First-principles data

| Compound | Symmetry | Method | Result |
|---|---|---|---|
| B4Mn3 | Immm | r²SCAN+D3 | conventional cell volume 112.4 Å³; number of formula units Z 2 |
| barium orthothiosilicate | P21/m | PET-OMat-S (machine-learned potential) | conventional cell volume 394.5 Å³; number of atoms in the cell 14 |
| AgInMgSe3 | Cm | HSE | conventional cell volume 331.0 Å³; number of atoms in the cell 12 |
| lead disulfide | Pnnm | LDA | conventional cell volume (Z = 2) 157.4 Å³ |
| Fe4Pd3Rh | P4/mmm | PET-OMat-S (machine-learned potential) | conventional cell volume (Z = 1) 109.2 Å³ |
| Ta4FeZn | P4/mmm | MACE-MPA-0 (machine-learned potential) | conventional cell volume 97.52 Å³; number of atoms in the cell 6; volume per atom 16.25 Å³ |
| LiO21Ra3Ta3Ti5 | Cmc21 | r²SCAN | conventional cell volume (132 atoms) 1698 Å³ |
| Ge2SnTe3 | I4/mmm | GGA-PBE | conventional cell volume (Z = 2) 347.9 Å³; volume per atom 28.99 Å³ |